formula & space group & method & cell volume per atom [Å³ per atom] \\
\hline
ScNi3Ge2 & P6/mmm & r2SCAN meta-GGA & 13.9 \\